According to r²SCAN, La7Pt5 (space group C2/m) has an incompressibility of 58 GPa.

According to r²SCAN with HSE06's shift, amorphous Si-B-H (33 at.% B and 5 at.% H, balance Si, density 2.071 g/cm³) (remark: a learned potential made the glass; this method failed a lab check: refractive index) has an index of refraction at 633 nm of 3.592.

According to r²SCAN, substitutional C on the Zr site in amorphous Zr–O (33.3 at.% Zr and 66.7 at.% O) (average over sites) (remark: the same calculation in HSE06 failed its lab check; a learned potential made the glass) has a (+/0) CTL above the VBM of 0.43 eV, a (0/−) CTL above the VBM of 3.88 eV, a (−/2−) CTL above the VBM of 2.80 eV and a (0/2−) CTL above the VBM of 3.34 eV.

According to r²SCAN+rVV10, the CoSi2(110)/single-layer WSSe (S side down) contact has an unrelaxed W_sep of 0.573 J/m^2, an interlayer distance of 2.834 Å, a contact work function of 5.043 eV and a VL shift on addition of the two-dimensional layer of -1.076 eV.

According to HSE, GeSi9 (space group P-4) has a calculated minimum direct energy gap of 1.22 eV and a calculated band gap with SOC of 1.08 eV.

At the r²SCAN+rVV10 with HSE06 band edges level, rhombohedral Al2O3(01-12) deposited on TiO2(100) [P42/mnm] shows a VBO (Al2O3 relative to TiO2) of -0.56 eV and a CBO (Al2O3 relative to TiO2) of 4.26 eV.

At the r²SCAN level, HfOSe (space group P213) shows a peak center of the strongest Raman line of 196 cm⁻¹, a % of total integrated Raman intensity in the dominant peak of 31, a scattering efficiency per unit path length and solid angle of the strongest Raman peak of 680 ×10⁻⁹ per cm per sr, a Raman scattering efficiency integrated over the whole spectrum of 2200 ×10⁻⁹ per cm per sr and an orientationally averaged clamped-ion permittivity of 7.56.

At the GGA-PBEsol level, Ba3CaPb2O8 (space group P-3m1) shows a hole effective mass m_h* harmonically averaged over directions of 1.069 m_0.

According to BLYP, a (010)-oriented Ba2N2F surface (space group C2/c) (film 4.1 angstroms in thickness) (remark: doubtful: it includes the strain energy of another functional's geometry) has a surface energy per unit area of 0.55 J/m^2.

At the PET-OMAD-S (machine-learned potential) level, Ag2CdGeSSe3 (space group P1) shows a polycrystalline transverse sound velocity of 1.655 km s⁻¹ and a θ_D from the mean sound velocity of 190.7 K.

According to HSE06 + SOC, electrons in the conduction band of 1T-HfSe2 has a peak relaxation-time-normalized power factor at 300 K of 27 ×10¹⁰ W/(m K² s), a peak relaxation-time-normalized power factor at 600 K of 74 ×10¹⁰ W/(m K² s) and a peak relaxation-time-normalized power factor at 900 K of 120 ×10¹⁰ W/(m K² s).

At the GGA-PBEsol level, CuCNS (space group P63mc) (remark: doubtful: two programs disagree under PBEsol) shows a lowest Γ-point phonon frequency excluding acoustic modes (imaginary reported as negative) of 17.39 cm⁻¹.